| Formula | Symmetry | Method | Mean electron effective mass [electron masses] |
|---|---|---|---|
| Ca2 Ge1 Si1 Sr2 | Imma | GLLB-SC | 0.38 |